orthorhombic cobalt arsenide sulfide (space group Pmn2₁), fluorine dopant on a sulfur site (F(S)) | r²SCAN with HSE06 band edges (remark: further charges may be stable) | (+1/0) charge transition level above the VBM 0.80 eV | (+1/0) charge transition level below the CBM 0.02 eV
YAG (yttrium aluminium garnet) (space group Ia3̄d), native oxygen interstitial (Oᵢ) | r²SCAN with HSE06 band edges | (+1/0) charge transition level above the VBM 1.14 eV | (+1/0) charge transition level below the CBM 5.12 eV | (0/−2) charge transition level above the VBM 3.53 eV | (0/−2) charge transition level below the CBM 2.72 eV
half-Heusler ScPtSb (space group F4̄3m), carbon dopant on an antimony site (C(Sb)) | HSE06 | (0/−1) charge transition level above the VBM 0.02 eV | (0/−1) charge transition level below the CBM 0.92 eV
hexagonal yttrium orthoscandate (space group P6₃cm), cobalt dopant on a scandium site (Co(Sc)) | r²SCAN with HSE06 band edges | (−1/−2) charge transition level above the VBM 4.61 eV | (−1/−2) charge transition level below the CBM 0.26 eV
monoclinic diarsenic triselenide (space group C2/m), native arsenic interstitial (Asᵢ) | r²SCAN+rVV10 with HSE06 band edges (remark: further charges may be stable) | (+3/+1) charge transition level above the VBM 0.81 eV | (+3/+1) charge transition level below the CBM 0.24 eV
Si2N2O (space group Cmc21), P on Si's site | HSE06 (remark: some electrons of P_Si(-3) may be the host's own) | (−1/−3) charge transition level above the VBM 6.01 eV | (−1/−3) charge transition level below the CBM 0.59 eV
AgMg2GaTe4 (space group I-42m), Si on Ga's site | r²SCAN+rVV10 with HSE06 band edges | (+1/0) charge transition level above the VBM 1.58 eV | (+1/0) charge transition level below the CBM 0.60 eV | (0/−1) charge transition level above the VBM 1.72 eV | (0/−1) charge transition level below the CBM 0.46 eV
rhombohedral NaBa₃TaO₆ (space group R3̄c), magnesium dopant on a sodium site (Mg(Na)) | r²SCAN with HSE06 band edges (remark: further charges may be stable) | (+1/0) charge transition level above the VBM 4.57 eV | (+1/0) charge transition level below the CBM 0.35 eV
aluminium nitride, complex formed by an oxygen dopant on a nitrogen site and an yttrium dopant on an aluminum site (O(N)–Y(Al)) | PBE0 | (+1/−1) charge transition level above the VBM 5.39 eV
monoclinic Be₂Si₂As₃P (space group C2), beryllium vacancy (V(Be)) | HSE06 (remark: further charges may be stable) | (0/−1) charge transition level above the VBM 0.52 eV | (0/−1) charge transition level below the CBM 1.08 eV | (−1/−2) charge transition level above the VBM 0.92 eV | (−1/−2) charge transition level below the CBM 0.69 eV
trigonal BaPdTeO₆ (space group P312), native tellurium interstitial (Teᵢ) | r²SCAN with HSE06 band edges (remark: further charges may be stable) | (+4/+3) charge transition level above the VBM 0.99 eV | (+4/+3) charge transition level below the CBM 2.32 eV | (+3/+2) charge transition level above the VBM 1.23 eV | (+3/+2) charge transition level below the CBM 2.09 eV | (+2/+1) charge transition level above the VBM 1.58 eV
rhombohedral RbDyO₂ (space group R3̄m), fluorine dopant on an oxygen site (F(O)) | HSE06 (remark: 4f levels left out) | (+1/0) charge transition level above the VBM 5.04 eV | (+1/0) charge transition level below the CBM 0.04 eV